Computed values

Pt3Al (I4/mcm) | DFT (r2SCAN) | unit cell volume 236.0 Å³ | number of atoms in the cell 16
Mg2Pb3S5 (R-3m) | DFT (r2SCAN) | unit cell volume (hexagonal axes, Z = 3) 688.3 Å³
ScCuSi2 (Cmcm) | DFT (r2SCAN) | unit cell volume (Z = 4) 245.4 Å³
Ni2CoCuSn4 (P-3m1) | DFT (r2SCAN) | unit cell volume (Z = 1) 138.3 Å³
Lu3BO6 (P-62m) | PBE0 | unit cell volume 371.7 Å³ | number of atoms in the cell 30 | volume per atom 12.39 Å³
wurtzite CdS | r2SCAN+D3(BJ) | unit cell volume (Z = 2) 100.5 Å³
Ca2IrSi (R3m) | r2SCAN+rVV10 | unit cell volume (hexagonal axes, 12 atoms) 329.5 Å³
Au3NbSeTe3 (R3m) | r2SCAN0 | unit cell volume (hexagonal axes, Z = 3) 717.0 Å³ | volume per atom 29.88 Å³
NdGa3(BO3)4 (R32) | DFT (r2SCAN) | unit cell volume (hexagonal axes) 587.4 Å³ | number of formula units Z 3 | volume per atom 9.790 Å³
Sr2BeN2 (I4/mmm) | DFT (r2SCAN) | unit cell volume 172.3 Å³ | number of formula units Z 2
In5As4Sb (Imm2) | vdW-DF3-opt2 | unit cell volume 601.1 Å³ | number of formula units Z 2 | volume per atom 30.06 Å³
CaPb2S3 (I4/mmm) | DFT (r2SCAN) | unit cell volume (12 atoms) 307.8 Å³ | volume per atom 25.65 Å³
NiAuAl (I-4m2) | MACE-MPA-0 (machine-learned potential) | unit cell volume 102.2 Å³ | number of formula units Z 2
MgSb2O6 (P-421m) | SevenNet-0 (machine-learned potential) | unit cell volume 215.9 Å³ | number of formula units Z 2 | volume per atom 11.99 Å³
Ca2BiTaO6 (R3) | DFT (r2SCAN) | unit cell volume (hexagonal axes, 30 atoms) 423.3 Å³ | volume per atom 14.11 Å³
tetragonal perovskite PbTiO3 | BLYP | unit cell volume (5 atoms) 74.58 Å³